DFT results

- InTa<sub>3</sub>C<sub>2</sub> in P6<sub>3</sub>/mmc: r2SCAN density of states at the Fermi energy including spin-orbit interaction 0.10 per eV per atom